[DFT (r2SCAN)] Ti₅VGa₃ (P6₃/mcm): states at the Fermi level = 0.66 per eV per atom
[DFT (r2SCAN)] Y2RhAgGa4 (Amm2): states at the Fermi level = 0.40 per eV per atom
[DFT (r2SCAN)] La₃Pd₃Si (C2/m): states at the Fermi level = 0.67 per eV per atom
[DFT (r2SCAN)] Ca2Ni2Ge3 (Cmcm): states at the Fermi level = 0.44 per eV per atom